DFT results

Task: estimate the r²SCAN result for Pd7SnSe2 [I4/mmm].
Answer: E_form -0.3 eV per atom